[isotropic Eliashberg theory in PBEsol] Ti-Al compound Ti2Al3 in Fdd2: Tc (isotropic Migdal–Eliashberg) = 0.0 K